[r2SCAN] TaNbSn (I4mm): energy above hull = 34 meV/atom, cohesive energy = 6.00 eV/atom, states at Fermi level = 0.39 per eV per atom, unenhanced Sommerfeld coefficient = 2.73 mJ/(mol K²), density = 11.41 g/cm³, formation energy with spin-orbit coupling = -0.117 eV/atom
[r2SCAN+U] In2GaVO6 (R3): vibrational entropy (50 K) = 9 J/(mol K), vibrational entropy (100 K) = 41 J/(mol K), vibrational entropy (200 K) = 119 J/(mol K), vibrational entropy (298 K) = 189 J/(mol K), vibrational entropy (600 K) = 340 J/(mol K), vibrational entropy (1000 K) = 462 J/(mol K)
[r2SCAN] Sr5Pa3O12 (P-62m): energy above hull = 0.0 meV/atom, cohesive energy = 6.65 eV/atom, states at Fermi level = 0.33 per eV per atom, unenhanced Sommerfeld coefficient = 15.8 mJ/(mol K²), density = 6.77 g/cm³, formation energy with spin-orbit coupling = -3.559 eV/atom
[r2SCAN+rVV10] Eu2YbAsCl3 (P4/mmm): energy above hull = 50 meV/atom, cohesive energy = 4.30 eV/atom, states at Fermi level = 0.14 per eV per atom, unenhanced Sommerfeld coefficient = 2.38 mJ/(mol K²), density = 5.54 g/cm³, formation energy with spin-orbit coupling = -2.280 eV/atom
[r2SCAN, harmonic, at constant volume] NbMnGe (P-62m): harmonic heat capacity at 298 K by r2SCAN = 69.3 J/(mol K)
[PBEsol+DMFT at 600 K with a fixed double counting, paramagnetic] NiPt (Pmma), double counting: fixed, bands: pbesol, kelvin: 600: paramagnet's gap by DMFT = 0.0 eV, mass enhancement by DMFT = 1.59, electronic heat capacity coefficient γ by DMFT, per formula unit = 16.6 mJ/(mol K²), paramagnet's largest lasting local moment along one axis by DMFT = 0.35 μB, largest instantaneous local moment along one axis by DMFT = 1.07 μB [experiment: Pt0.5Ni0.5 (alloy, disordered fcc, Fm-3m): band gap 0 eV (a metal, no gap), Sommerfeld coefficient 12.81 mJ/(mol K²) (polycrystal, disordered, low-temperature specific heat)]
[PBEsol+DMFT] TaV2WTe8 (Imm2), on the lattice of TaNb2WTe8: electronic heat capacity coefficient γ = 50.27 mJ/(mol K²)
[r2SCAN] CaMgP (I4/mmm): energy above hull = 52 meV/atom, cohesive energy = 3.38 eV/atom, states at Fermi level = 0.09 per eV per atom, unenhanced Sommerfeld coefficient = 0.63 mJ/(mol K²), density = 2.49 g/cm³
[PBEsol] CaAs2O6 (P-31m): lowest optical phonon at the zone centre (negative if imaginary) = 188.7 cm⁻¹, mean linear thermal expansion coefficient at 300 K = 6.804 10⁻⁶/K, mean Grüneisen parameter at 300 K = 0.928, heat capacity at constant pressure at 300 K = 159.48 J/(mol K), entropy at 298.15 K = 142.83 J/(mol K)
[PBEsol] TiMo3 (P4/mmm): lowest optical phonon at the zone centre (negative if imaginary) = 187.2 cm⁻¹, mean linear thermal expansion coefficient at 300 K = 6.009 10⁻⁶/K, thermal expansion coefficient across the c axis at 300 K = 6.060 10⁻⁶/K, thermal expansion coefficient along the c axis at 300 K = 5.908 10⁻⁶/K, mean Grüneisen parameter at 300 K = 1.673, heat capacity at constant pressure at 300 K = 94.92 J/(mol K)
[r2SCAN] Mg4AgZn (I422): energy above hull = 22 meV/atom, cohesive energy = 1.97 eV/atom, states at Fermi level = 0.31 per eV per atom, unenhanced Sommerfeld coefficient = 4.32 mJ/(mol K²), density = 3.76 g/cm³
[PBEsol+DMFT] NbZn4 (R-3m), on the lattice of NbAu4: electronic heat capacity coefficient γ = 8.025 mJ/(mol K²)